DFT results

compound  space group  method  enthalpy of formation [eV per atom]
rhombohedral VWCP  R3m, #160  PBE  -0.36